formula	space group	method	result
MnCrAsO6	P4_2nm	r²SCAN+U	one-dimensional rms displacement of Mn atoms at 0 K 0.033 Å; one-dimensional rms displacement of Cr atoms at 0 K 0.034 Å; one-dimensional rms displacement of As atoms at 0 K 0.031 Å; one-dimensional rms displacement of O atoms at 0 K 0.050 Å
NaNpI6	R-3	r²SCAN+U	Np-site μ_spin magnitude (incl. SOC) 2.91 Bohr magnetons